| compound | space group | method | remark | calculated minimum direct energy gap [eV] | measured |
|---|---|---|---|---|---|
| CaLaCuTe3 | P21/m, No. 11 | HSEsol | - | 1.103 | - |
| Sn2Ge3 | R-3m, No. 166 | DFT-HSE06 | doubtful | 0.308 | - |
| Si3Ge7 | R3m, No. 160 | PBEsol+SOC | - | 0.323 | - |
| In2O3 | R-3, No. 148 | DFT-HSE06 | - | 2.790 | In2O3 (cubic, Ia-3): band gap 2.8 eV |
| RuGa2 | Fddd, No. 70 | r2SCAN+rVV10 | - | 1.146 | - |
| SrCa3Ge2O8 | Pm | DFT-PBEsol | - | 2.853 | - |
| In2Ga5Sb7 | I-4m2 | HSE03+SOC | doubtful: the gap is so narrow that the bands may be crossed or inverted | 0.126 | - |
| HfZrSi4C6 | Cm, No. 8 | TASK | - | 0.910 | - |